Simulation summary

Crystal; Space group; Case; Functional; σ_BEEF-vdW(ΔE_ads(Cl)) [eV]; Bayesian error estimate for the OH adsorption energy (BEEF-vdW) [eV]; BEEF-vdW error estimate for the adsorption energy of Cl relative to that of OH [eV]
Zn2Be; P4/mmm, no. 123; (110) slab, slab: large; the study of adsorption in BEEF-vdW (on RPBE's structures); 0.22; 0.29; 0.11